DFT results

1. Ba1 Ca2 Fe2 O9 Ru1 (P3m1, #156): DFT-PBEsol unit cell volume (15 atoms) 169.2 Å³
2. Au4 Sn1 Sr1 (F4̄3m, #216): AM05 unit cell volume 505.5 Å³, number of atoms in the cell 24
3. B4 Fe5 Ni3 (Amm2, #38): DFT-PBEsol unit cell volume (Z = 2) 206.0 Å³
4. B4 C5 K2 N3 (Amm2, #38): r2SCAN+rVV10 unit cell volume 437.6 Å³, number of atoms in the cell 28, volume per atom 15.63 Å³
5. K3MgCdBiO6 (C2): DFT-r2SCAN unit cell volume 346.9 Å³, number of formula units Z 2
6. Cl1 Hg1 O4 Re1 (C2/m, #12): r2SCAN+rVV10 unit cell volume 525.6 Å³, number of formula units Z 4, volume per atom 18.77 Å³
7. H3 O13 Sb1 Te3 (R3m, #160): DFT-r2SCAN unit cell volume (hexagonal axes) 768.6 Å³, number of formula units Z 3
8. Al3 Gd2 Si1 (R3̄m, #166): DFT-r2SCAN unit cell volume (hexagonal axes) 353.3 Å³, number of formula units Z 3